Simulation summary

## AlMo₄ in I4/m
HSE06 hybrid DFT results
unit cell volume (10 atoms): 152.1 Å³
volume per atom: 15.21 Å³

## TiTaPtAl₃ in Amm2
vdW-DF3-opt1 results
volume of the conventional unit cell (12 atoms): 185.8 Å³
volume per atom: 15.48 Å³

## InGaS₂ in R3m
SevenNet-0+D3(BJ) (machine-learned potential) results
cell volume V (hexagonal axes): 282.7 Å³
number of formula units Z: 3

## calcium silicon nitride in Pna2₁
r2SCAN meta-GGA results
volume of the conventional unit cell (Z = 4): 197.9 Å³

## ZnCd₃Te₄ in R3m
rev-vdW-DF2 results
unit cell volume (hexagonal axes): 826.6 Å³
number of formula units Z: 3

## HfReNi2B2 in P6222
r2SCAN meta-GGA results
unit cell volume (18 atoms): 198.2 Å³

## ordered In₀.₄Sc₀.₂Al₀.₄N in I-4m2
PET-OMAD-S (machine-learned potential) results
volume of the conventional unit cell: 261.6 Å³
number of atoms in the cell: 20

## In2ScAlO6 in P4/mmm
DFT (PBEsol) results
conventional cell volume (Z = 1): 113.5 Å³

## RhCuAg₃ in Cm
MACE-MPA-0 (machine-learned potential) results
volume of the conventional unit cell (10 atoms): 160.8 Å³
volume per atom: 16.08 Å³

## LuMn3Fe4O12 in Immm
PBE+U results
unit cell volume (Z = 2): 422.0 Å³

## SrPdSn₃ in I4mm
r2SCAN meta-GGA results
volume of the conventional unit cell (Z = 2): 263.3 Å³
volume per atom: 26.33 Å³

## InAlSb2 in P-4m2
PBEsol+SOC results
unit cell volume: 127.4 Å³
number of formula units Z: 1